Simulation summary

orthorhombic ZrSbSe in No. 71 was studied in r²SCAN+rVV10, where its minimum swap energy ΔE$_{swap}$ over pairs of unlike atoms equals 3.29 eV. Within HSE06 hybrid DFT, tetragonal BeZnSe$_{2}$ in No. 122 is found to have a minimum swap energy ΔE$_{swap}$ over pairs of unlike atoms of 0.23 eV. Within r²SCAN+rVV10, orthorhombic Ag$_{2}$RaSiSe$_{4}$ in No. 23 (elements: metals) (remark: another defect is cheaper) is found to have a minimum swap energy ΔE$_{swap}$ over pairs of unlike atoms of 1.29 eV.